| Formula | Space group | Theory | Result |
|---|---|---|---|
| Fe2HfLa | P2/m | PET-OMat, harmonic, at constant volume, on a structure that the potential relaxed and DFT didn't | lattice specific heat C_v at 298 K (harmonic phonons, ML potential) 95.2 J/(mol K) |
| La2PdCu6Al3 | P2/m | r2SCAN | distance to the convex hull 11 meV atom⁻¹; cohesion energy 4.26 eV/atom; N(E_F) 0.47 per eV per atom; bare Sommerfeld coefficient 13.2 mJ/(mol K²); calculated density 7.00 g/cm3 |
| Ba3Rh7In2 | R-3m | r2SCAN | distance to the convex hull 0.0 meV atom⁻¹; cohesion energy 4.41 eV/atom; N(E_F) 0.36 per eV per atom; bare Sommerfeld coefficient 10.3 mJ/(mol K²); calculated density 9.27 g/cm3 |
| Al6Au3Sr2 | P-62m | r2SCAN | distance to the convex hull 32 meV atom⁻¹; cohesion energy 3.78 eV/atom; N(E_F) 0.34 per eV per atom; bare Sommerfeld coefficient 8.9 mJ/(mol K²); calculated density 6.56 g/cm3; formation energy with SOC -0.582 eV/atom |